DFT results

According to HSE06+SOC, electrons in orthorhombic ZnGeN2 in Pna21 has a thermopower S with 1e+18 carriers/cm³ at 600 K of -390 μV/K, a thermopower S with 1e+19 carriers/cm³ at 600 K of -201 μV/K and a thermopower S with 1e+20 carriers/cm³ at 600 K of -65 μV/K. At the r2SCAN with HSE06 band edges level, a missing Ga atom in tetragonal Sr₂GaSbO₆ in I4/m, tetragonal shows an unpaired-spin count for q = +3 of 0.00, an unpaired-spin count for q = +1 of 0.00, an unpaired-spin count for q = 0 of 1, an unpaired-spin count for q = -1 of 0.00, an unpaired-spin count for q = -2 of 1 and an unpaired-spin count for q = -3 of 0.00. At the vdW-DF2 level, a Si substitutional on C in cubic Zr₃V₃C in Fd3̄m, cubic (1 out of 4) (remark: doubtful: it includes the strain energy of another functional's geometry) shows a substitutional energy of 2.05 eV. At the r2SCAN+U+rVV10 level, monoclinic V(NH₃)₃F₃ in P2₁/c, monoclinic shows a magnetic moment on the vanadium atom of 1.49 Bohr magnetons. At the r2SCAN+U+rVV10 level, triclinic FeTa₂F₁₂ in P1̄, triclinic shows a theoretical Eg of 3.06 eV. At the PBEsol+DMFT level, monoclinic NiAgS₄ in P2/c, monoclinic shows a long-time d-shell moment in the paramagnet (maximum over sites) of 0.361 Bohr magnetons and a largest instantaneous d-shell magnetic moment of 1.069 Bohr magnetons. According to HSE06+D3, a 2D sheet of monoclinic SnPt₃S₈ in P2/m, monoclinic (2-layer) has a cleaving energy of 0.30 J m⁻². At the r2SCAN+rVV10 with HSE06 band edges level, orthorhombic CaNb₂O₄(010) contacted by tetragonal niobium arsenide (101) (remark: this method failed a lab check: a barrier's change between two metals on one substrate) shows a φBn of 2.06 eV and a φBp of 0.04 eV. According to r2SCAN, a (112̄0)-oriented surface of hexagonal La₃BeVS₇ in P6₃, hexagonal (La-terminated, with LaS₂ beneath) has a half the trace of the surface stress tensor (tensile positive) of 0.2 N/m. At the r2SCAN+rVV10 level, amorphous Sn44Si29Zn15In12 oxide (remark: a learned potential made the glass) shows a high-frequency dielectric constant of 3.63 and a static dielectric constant (electronic + ionic) of 12.2. According to HSE06, orthorhombic Rb₄KH₅ in Immm, orthorhombic has a theoretical minimum direct band gap of 3.97 eV and a theoretical energy gap including spin-orbit interaction of 3.97 eV. According to r2SCAN+rVV10, monoclinic MnSnSe₄ in P2/m, monoclinic has a magnitude of the Mn spin magnetic moment with spin-orbit coupling of 3.32 Bohr magnetons.